First-principles data

Crystal  Space group  Case  Theory  Remark  Result
MgV₃O₇ (magnesium vanadium oxide)  Pnma, No. 62  -  Boltzmann equation in the hybrid HSE06  -  share of the lattice thermal conductivity that is tunnelling between modes at 300 K by the Boltzmann equation in HSE06 23.22 %; mean width of the phonons, as a share of their frequency, at 300 K by the Boltzmann equation in HSE06 4.17 %
ZrNb₂MnFe₄ intermetallic  R3m, No. 160  (112̄0) face  r2SCAN  -  surface energy 2.46 J/m²
junction between Zn₀.₅₆₂₅Mg₀.₄₃₇₅S₀.₈₁₂₅Te₀.₁₈₇₅ and Ge, pseudomorphic on Ge(110)  -  -  HSE06+SOC  this method failed a lab check: barrier for electrons  electron barrier from the first layer into the second -0.141 eV
cubic Al(111) contact to tetragonal Sr₄P₂O(001)  -  -  r2SCAN+rVV10 with HSE06 band edges  this method failed a lab check: a barrier's change between two metals on one substrate  electron barrier 0.393 eV; hole barrier 1.51 eV
PrPd2Ga  Pnma  -  r2SCAN  -  colour CIELAB (L*) 78; colour CIELAB (a*) -1; colour CIELAB (b*) 1; colour CIELAB (C*) 1
Y₂O₂Te  I4/mmm, No. 139  O_Te center  DD-RSH-CAM  -  transition level above valence band (+2/0) 0.48 eV; transition level below conduction band (+2/0) 1.45 eV
Fe₂Pt₅ intermetallic  C2/c, No. 15  -  r2SCAN  -  states at the Fermi level 0.68 per eV per atom
LaHfSn intermetallic  P4/nmm, No. 129  -  r2SCAN  -  states at the Fermi level 0.53 per eV per atom
monoclinic HfO₂  -  Ba_Hf-Lu_Hf pair  r2SCAN  -  binding energy (positive if they attract) (Ba_Hf(-2) + Lu_Hf(-1) → Ba_Hf–Lu_Hf(-3)) -0.31 eV
CoSi (cobalt silicide)  P2₁/c, No. 14  -  r2SCAN  -  reflectance (450 nm) 44 %; reflectance (550 nm) 47 %; reflectance (633 nm) 48 %; reflectance (650 nm) 48 %
LiCm₂OsO₆  P2₁/c, No. 14  -  r2SCAN  -  calculated band gap with spin-orbit coupling 1.01 eV
Re(0001) on Mo2C(111) (ζ-Fe2N structure)  -  -  r2SCAN+rVV10  -  work of separation 4.17 J/m²; work of adhesion (at most twice the metal's surface energy) 4.17 J/m²; contact angle 72 degrees; spacing 1.64 Å
Ba5Si4  C2/m  -  r2SCAN  -  nearest neighbours (Si–Si) 2.46 Å; nearest neighbours (Ba–Si) 3.41 Å
Tb₂O(SeO₃)₂  P4₂/ncm, No. 138  at 600 K  r2SCAN  -  lattice thermal conductivity (a) 1.5 W/(m K); lattice thermal conductivity (b) 1.5 W/(m K); lattice thermal conductivity (c) 2.2 W/(m K)
Cs₂CoNbS₄ (cesium cobalt niobium sulfide)  P1̄, No. 2  -  r2SCAN+rVV10  -  magnetisation 0.097 T
La8CoNiRh2  Cmmm  -  r2SCAN  -  absorption of a small sphere in water (400 to 700 nm) 19 μm²/μm³; absorption of a small sphere in water (700 to 1350 nm) 4.4 μm²/μm³
half-Heusler TiPtGe  F4̄3m, No. 216  -  r2SCAN  -  mean longitudinal polar phonon 32 meV
Bi₂AuPuO₈ (bismuth gold plutonium oxide)  P1̄, No. 2  -  r2SCAN  -  volume 14.8 Å³ per atom
AuAlS₂ (gold aluminum sulfide)  Ibam, No. 72  -  PET-OMat-S+D3(BJ) (machine-learned potential)  without LO-TO splitting  highest zone-center phonon frequency 495 cm⁻¹
Hf2SbAs  R3m  -  r2SCAN  -  states at the Fermi level per eV per atom of its element (Hf 5d) 0.12; states at the Fermi level per eV per atom of its element (Sb 5s) 0.001; states at the Fermi level per eV per atom of its element (Sb 5p) 0.011; states at the Fermi level per eV per atom of its element (As 4s) 0.00; states at the Fermi level per eV per atom of its element (As 4p) 0.006
Pd₈InGe₂ (palladium indium germanide)  Immm, No. 71  -  r2SCAN  -  interband ε2 (0.5 eV) 41; interband ε2 (0.75 eV) 44; interband ε2 (1 eV) 39; interband ε2 (1.25 eV) 38; interband ε2 (1.5 eV) 28; interband ε2 (2 eV) 20
cubic TiRu(100) contact to hexagonal AlN(101̄0), lattice match 2  -  -  r2SCAN+rVV10 with HSE06 band edges  this method failed a lab check: a barrier's change between two metals on one substrate  electron barrier 3.15 eV; hole barrier 2.49 eV
PbMoF5  C2/c  -  r2SCAN+U  -  electron mass (along c) 0.67 m_e; electron mass (along b) 0.71 m_e; electron mass (normal to the bc plane) 4.5 m_e
Ag2Al3  P-3m1  -  RPA@r2SCAN  -  formation energy 0.06 eV per atom